First-principles data

1. Mn₂NbSi (space group Fm3̄m), double counting: fixed, bands: pbesol, kelvin: 600: PBEsol+DMFT at 600 K with a fixed double counting, paramagnetic charge gap of the paramagnetic DMFT solution 0.0 eV, m*/m_DFT from DMFT 1.52, γ_DMFT per f.u. 17.6 mJ/(mol K²), largest long-lived local moment along one axis in paramagnetic DMFT 0.48 μ_B, largest equal-time local moment ⟨m_z²⟩^(1/2) from dynamical mean-field theory (DMFT) 1.91 μ_B
2. V₂PtC (space group P6₃/mmc): r²SCAN+DMFT at 600 K with a fixed double counting, paramagnetic charge gap of the paramagnetic DMFT solution 0.0 eV, m*/m_DFT from DMFT 1.16, largest equal-time local moment ⟨m_z²⟩^(1/2) from dynamical mean-field theory (DMFT) 1.76 μ_B, largest long-lived local moment along one axis in paramagnetic DMFT 0.11 μ_B